Computed values

AgBiO2 (space group P2_1/m), conduction electrons by r2SCAN with spin–orbit coupling => Seebeck coefficient at 300 K (doping 1e+18 per cm³) -405 μV/K, Seebeck coefficient at 300 K (doping 1e+19 per cm³) -214 μV/K, Seebeck coefficient at 300 K (doping 1e+20 per cm³) -70 μV/K
spinel MgAl2S4, 600 K by r2SCAN => median free path (heat carriers) 30 nm, median speed (heat carriers) 4.1 km/s, median lifetime (heat carriers) 5.7 ps
Hg(ClO3)(OH) (space group Pbcm) by HSE06 => electronic permittivity 2.92, refractive index 1.71, birefringence 0.176, reflectance below the gap 0.068, electronic polarisability 8.74 Å³ per formula unit
BaIr2P2 (space group I4/mmm) by r2SCAN => wavelength (dip in reflectance) 460 nm, reflectance (dip in reflectance) 33 %